DFT results

We ran DFT-r2SCAN on hexagonal SrCu2Ge (space group P6_3/mmc, No. 194) (remark: metallic, and in good metals electrons carry most of the heat) and found that its K/G is 1.99, its longitudinal wave velocity is 4.25 km/s, its sound velocity v_T (shear mode) is 2.33 km/s, its average speed of sound is 2.60 km/s, its Debye temperature (Θ_D) is 284 K and its minimal lattice thermal conductivity (k_min) is 0.67 W/m·K.
When YAu2Ga3 (space group C2/m) is calculated with DFT-r2SCAN (remark: metallic, and in good metals electrons carry most of the heat), the K/G is 3.33, the longitudinal wave velocity is 3.66 km/s, the sound velocity v_T (shear mode) is 1.70 km/s, the average speed of sound is 1.91 km/s, the Debye temperature (Θ_D) is 213 K and the minimal lattice thermal conductivity (k_min) is 0.55 W/m·K.
When Sr2InGa4Al3 (space group P-4m2) is calculated with DFT-r2SCAN (remark: metallic, and in good metals electrons carry most of the heat), the K/G is 1.87, the longitudinal wave velocity is 4.46 km/s, the sound velocity v_T (shear mode) is 2.49 km/s, the average speed of sound is 2.77 km/s, the Debye temperature (Θ_D) is 294 K and the minimal lattice thermal conductivity (k_min) is 0.67 W/m·K.
We ran DFT-r2SCAN on orthorhombic Gd3AlO6 (space group Cmc2_1, No. 36) and found that its K/G is 2.26, its longitudinal wave velocity is 5.68 km/s, its sound velocity v_T (shear mode) is 2.99 km/s, its average speed of sound is 3.35 km/s, its Debye temperature (Θ_D) is 417 K and its minimal lattice thermal conductivity (k_min) is 1.1 W/m·K.
We ran DFT-r2SCAN on monoclinic Sc2CoSi3 (space group Cm, No. 8) (remark: metallic, and in good metals electrons carry most of the heat) and found that its K/G is 1.77, its longitudinal wave velocity is 7.06 km/s, its sound velocity v_T (shear mode) is 4.00 km/s, its average speed of sound is 4.45 km/s, its Debye temperature (Θ_D) is 534 K and its minimal lattice thermal conductivity (k_min) is 1.4 W/m·K.
When triclinic C4H12Cu3Mo2N2O10 (space group P-1, No. 2) is calculated with r²SCAN+U+rVV10, the K/G is 2.09, the longitudinal wave velocity is 4.96 km/s, the sound velocity v_T (shear mode) is 2.68 km/s, the average speed of sound is 3.00 km/s, the Debye temperature (Θ_D) is 431 K and the minimal lattice thermal conductivity (k_min) is 1.3 W/m·K.
We ran r²SCAN+U on Ag2CrF6 (space group P-1) and found that its K/G is 4.04, its longitudinal wave velocity is 3.13 km/s, its sound velocity v_T (shear mode) is 1.35 km/s, its average speed of sound is 1.52 km/s, its Debye temperature (Θ_D) is 191 K and its minimal lattice thermal conductivity (k_min) is 0.57 W/m·K.
We ran DFT-r2SCAN on cubic MgNiRhSb (space group F-43m, No. 216) (remark: metallic, and in good metals electrons carry most of the heat) and found that its K/G is 4.23, its longitudinal wave velocity is 4.74 km/s, its sound velocity v_T (shear mode) is 2.01 km/s, its average speed of sound is 2.27 km/s, its Debye temperature (Θ_D) is 273 K and its minimal lattice thermal conductivity (k_min) is 0.80 W/m·K.
When YScCu2As4 (space group P4mm) is calculated with DFT-r2SCAN (remark: metallic, and in good metals electrons carry most of the heat), the K/G is 1.93, the longitudinal wave velocity is 5.06 km/s, the sound velocity v_T (shear mode) is 2.80 km/s, the average speed of sound is 3.12 km/s, the Debye temperature (Θ_D) is 356 K and the minimal lattice thermal conductivity (k_min) is 0.87 W/m·K.
When monoclinic Ti3Cu2Al4 (space group C2/m, No. 12) is calculated with DFT-r2SCAN (remark: metallic, and in good metals electrons carry most of the heat), the K/G is 1.44, the longitudinal wave velocity is 7.31 km/s, the sound velocity v_T (shear mode) is 4.39 km/s, the average speed of sound is 4.86 km/s, the Debye temperature (Θ_D) is 587 K and the minimal lattice thermal conductivity (k_min) is 1.5 W/m·K.
When orthorhombic CaPdGe2 (space group Immm, No. 71) is calculated with DFT-r2SCAN (remark: metallic, and in good metals electrons carry most of the heat), the K/G is 2.39, the longitudinal wave velocity is 4.68 km/s, the sound velocity v_T (shear mode) is 2.43 km/s, the average speed of sound is 2.72 km/s, the Debye temperature (Θ_D) is 299 K and the minimal lattice thermal conductivity (k_min) is 0.73 W/m·K.
We ran DFT-r2SCAN on hexagonal LaCo6Ge4 (space group P-6m2, No. 187) (remark: metallic, and in good metals electrons carry most of the heat) and found that its K/G is 1.57, its longitudinal wave velocity is 5.13 km/s, its sound velocity v_T (shear mode) is 3.01 km/s, its average speed of sound is 3.34 km/s, its Debye temperature (Θ_D) is 413 K and its minimal lattice thermal conductivity (k_min) is 1.1 W/m·K.
We ran DFT-r2SCAN on tetragonal Gd2Mo3O12 (space group P-42_1m, No. 113) and found that its K/G is 2.03, its longitudinal wave velocity is 4.80 km/s, its sound velocity v_T (shear mode) is 2.62 km/s, its average speed of sound is 2.92 km/s, its Debye temperature (Θ_D) is 336 K and its minimal lattice thermal conductivity (k_min) is 0.83 W/m·K.
When La2InRhO6 (space group P21/c) is calculated with DFT-r2SCAN, the K/G is 2.90, the longitudinal wave velocity is 5.86 km/s, the sound velocity v_T (shear mode) is 2.85 km/s, the average speed of sound is 3.20 km/s, the Debye temperature (Θ_D) is 403 K and the minimal lattice thermal conductivity (k_min) is 1.1 W/m·K.
When Ba2AgZnN (space group P21/m) is calculated with r²SCAN+rVV10 (remark: metallic, and in good metals electrons carry most of the heat), the K/G is 3.01, the longitudinal wave velocity is 2.80 km/s, the sound velocity v_T (shear mode) is 1.34 km/s, the average speed of sound is 1.51 km/s, the Debye temperature (Θ_D) is 150 K and the minimal lattice thermal conductivity (k_min) is 0.34 W/m·K.
We ran DFT-r2SCAN on cubic K2Pb2O3 (space group I2_13, No. 199) and found that its K/G is 1.59, its longitudinal wave velocity is 2.75 km/s, its sound velocity v_T (shear mode) is 1.61 km/s, its average speed of sound is 1.78 km/s, its Debye temperature (Θ_D) is 191 K and its minimal lattice thermal conductivity (k_min) is 0.43 W/m·K.
When trigonal BaTi(AsO4)2 (space group P-3, No. 147) is calculated with DFT-r2SCAN, the K/G is 1.34, the longitudinal wave velocity is 4.46 km/s, the sound velocity v_T (shear mode) is 2.73 km/s, the average speed of sound is 3.01 km/s, the Debye temperature (Θ_D) is 369 K and the minimal lattice thermal conductivity (k_min) is 0.93 W/m·K.
We ran DFT-r2SCAN on tetragonal BiGa2S4 (space group P4/nnc, No. 126) and found that its K/G is 1.24, its longitudinal wave velocity is 3.36 km/s, its sound velocity v_T (shear mode) is 2.10 km/s, its average speed of sound is 2.31 km/s, its Debye temperature (Θ_D) is 235 K and its minimal lattice thermal conductivity (k_min) is 0.49 W/m·K.
When Ba3Ca4Au4 (space group Immm) is calculated with DFT-r2SCAN (remark: metallic, and in good metals electrons carry most of the heat), the K/G is 3.23, the longitudinal wave velocity is 2.65 km/s, the sound velocity v_T (shear mode) is 1.24 km/s, the average speed of sound is 1.40 km/s, the Debye temperature (Θ_D) is 130 K and the minimal lattice thermal conductivity (k_min) is 0.28 W/m·K.
When tetragonal Ca2Co3As4 (space group P-4m2, No. 115) is calculated with DFT-r2SCAN (remark: metallic, and in good metals electrons carry most of the heat), the K/G is 1.62, the longitudinal wave velocity is 5.28 km/s, the sound velocity v_T (shear mode) is 3.07 km/s, the average speed of sound is 3.41 km/s, the Debye temperature (Θ_D) is 391 K and the minimal lattice thermal conductivity (k_min) is 0.94 W/m·K.
We ran DFT-r2SCAN on Y2GaSnGe (space group Pmmn) (remark: metallic, and in good metals electrons carry most of the heat) and found that its K/G is 1.97, its longitudinal wave velocity is 4.43 km/s, its sound velocity v_T (shear mode) is 2.44 km/s, its average speed of sound is 2.72 km/s, its Debye temperature (Θ_D) is 284 K and its minimal lattice thermal conductivity (k_min) is 0.64 W/m·K.
When HfTaFeCo (space group F-43m) is calculated with DFT-r2SCAN (remark: metallic, and in good metals electrons carry most of the heat), the K/G is 2.32, the longitudinal wave velocity is 4.67 km/s, the sound velocity v_T (shear mode) is 2.44 km/s, the average speed of sound is 2.73 km/s, the Debye temperature (Θ_D) is 330 K and the minimal lattice thermal conductivity (k_min) is 0.87 W/m·K.
We ran DFT-r2SCAN on tetragonal Nb5Pd4Au (space group P4/mmm, No. 123) (remark: metallic, and in good metals electrons carry most of the heat) and found that its K/G is 2.67, its longitudinal wave velocity is 5.24 km/s, its sound velocity v_T (shear mode) is 2.62 km/s, its average speed of sound is 2.94 km/s, its Debye temperature (Θ_D) is 345 K and its minimal lattice thermal conductivity (k_min) is 0.91 W/m·K.
When tetragonal Cs2GeBr2Cl4 (space group I4/mmm, No. 139) is calculated with r²SCAN+rVV10, the K/G is 1.84, the longitudinal wave velocity is 2.62 km/s, the sound velocity v_T (shear mode) is 1.47 km/s, the average speed of sound is 1.64 km/s, the Debye temperature (Θ_D) is 156 K and the minimal lattice thermal conductivity (k_min) is 0.32 W/m·K.
When tetragonal SrMnSbF (space group P4/nmm, No. 129) is calculated with DFT-r2SCAN, the K/G is 1.73, the longitudinal wave velocity is 4.07 km/s, the sound velocity v_T (shear mode) is 2.33 km/s, the average speed of sound is 2.58 km/s, the Debye temperature (Θ_D) is 274 K and the minimal lattice thermal conductivity (k_min) is 0.62 W/m·K.
When triclinic C20H10F2N2O2 (space group P-1, No. 2) is calculated with r²SCAN+rVV10, the K/G is 2.91, the longitudinal wave velocity is 3.62 km/s, the sound velocity v_T (shear mode) is 1.76 km/s, the average speed of sound is 1.97 km/s, the Debye temperature (Θ_D) is 271 K and the minimal lattice thermal conductivity (k_min) is 0.84 W/m·K.
We ran DFT-r2SCAN on TiMoGaC (space group P63mc) (remark: metallic, and in good metals electrons carry most of the heat) and found that its K/G is 1.49, its longitudinal wave velocity is 6.99 km/s, its sound velocity v_T (shear mode) is 4.16 km/s, its average speed of sound is 4.61 km/s, its Debye temperature (Θ_D) is 579 K and its minimal lattice thermal conductivity (k_min) is 1.5 W/m·K.
When cubic Na6SrI8 (space group Fm-3m, No. 225) is calculated with r²SCAN+rVV10, the K/G is 1.67, the longitudinal wave velocity is 2.74 km/s, the sound velocity v_T (shear mode) is 1.58 km/s, the average speed of sound is 1.75 km/s, the Debye temperature (Θ_D) is 159 K and the minimal lattice thermal conductivity (k_min) is 0.31 W/m·K.
We ran DFT-r2SCAN on hexagonal Y3PtIn3Si2 (space group P-62m, No. 189) (remark: metallic, and in good metals electrons carry most of the heat) and found that its K/G is 1.94, its longitudinal wave velocity is 4.54 km/s, its sound velocity v_T (shear mode) is 2.51 km/s, its average speed of sound is 2.80 km/s, its Debye temperature (Θ_D) is 299 K and its minimal lattice thermal conductivity (k_min) is 0.68 W/m·K.
When monoclinic Sr3Al2P4 (space group C2/c, No. 15) is calculated with DFT-r2SCAN, the K/G is 1.68, the longitudinal wave velocity is 5.53 km/s, the sound velocity v_T (shear mode) is 3.19 km/s, the average speed of sound is 3.54 km/s, the Debye temperature (Θ_D) is 361 K and the minimal lattice thermal conductivity (k_min) is 0.78 W/m·K.
We ran r²SCAN+rVV10 on MgAl2Se4 (space group I-42m) and found that its K/G is 2.06, its longitudinal wave velocity is 4.35 km/s, its sound velocity v_T (shear mode) is 2.36 km/s, its average speed of sound is 2.63 km/s, its Debye temperature (Θ_D) is 269 K and its minimal lattice thermal conductivity (k_min) is 0.59 W/m·K.
We ran DFT-r2SCAN on monoclinic Li2BaP2O7 (space group C2/c, No. 15) and found that its K/G is 1.65, its longitudinal wave velocity is 5.55 km/s, its sound velocity v_T (shear mode) is 3.22 km/s, its average speed of sound is 3.57 km/s, its Debye temperature (Θ_D) is 459 K and its minimal lattice thermal conductivity (k_min) is 1.2 W/m·K.